DFT results

[r2SCAN] TaB in Cmcm, No. 63: plasma energy = 5.1 eV, root mean square Fermi speed = 0.75 ×10⁶ m/s, states of both spins at Fermi level = 0.20 per eV per atom, electron phonon coupling lambda = 0.25, transport electron phonon coupling = 0.25, phonon energy below which half of the transport coupling lies = 23 meV